DFT results

orthorhombic CrAu5 [Cmmm] | r²SCAN | magnetic moment 0.00 μB/formula unit